rhombohedral Zn3Mg3Sc2 (R3m, no. 160)
functional: DFT-r2SCAN
shortest Mg–Zn bond length: 2.75 Å
shortest Sc–Zn bond length: 2.75 Å
shortest Mg–Mg distance: 2.91 Å

Ag2ZnGa2 (Cmc21)
functional: DFT-r2SCAN
shortest Zn–Ga bond length: 2.62 Å
shortest Ag–Ga bond length: 2.65 Å

orthorhombic Ga6Ir5Co (Cmmm, no. 65)
functional: DFT-r2SCAN
shortest Co–Ga bond length: 2.55 Å
shortest Ir–Ga bond length: 2.57 Å

tetragonal Rb2CuO2Cl4 (I4/mmm, no. 139)
functional: r2SCAN+rVV10
shortest O–O distance: 1.21 Å
shortest Cu–Cl bond length: 2.27 Å
shortest Rb–Cl bond length: 3.37 Å

monoclinic Ru2Ba2Ge2N (C2/m, no. 12)
functional: DFT-r2SCAN
shortest Ru–N bond length: 1.86 Å
shortest Ru–Ge bond length: 2.45 Å
shortest Ba–N bond length: 2.97 Å

triclinic C6H16F6N2OTi (P-1, no. 2)
functional: r2SCAN+rVV10
shortest H–O bond length: 0.97 Å
shortest N–H bond length: 1.03 Å
shortest H–C bond length: 1.08 Å
shortest H–F bond length: 1.71 Å
shortest Ti–F bond length: 1.86 Å

cubic MnCo3Cu2O8 (P4332, no. 212)
functional: r2SCAN+U
shortest Co–O bond length: 1.91 Å
shortest Cu–O bond length: 1.91 Å
shortest Mn–O bond length: 1.92 Å

monoclinic C2H4K2N8O2 (P21/c, no. 14)
functional: r2SCAN+rVV10
shortest O–H bond length: 0.99 Å
shortest N–N distance: 1.31 Å
shortest C–N bond length: 1.34 Å
shortest K–O bond length: 2.74 Å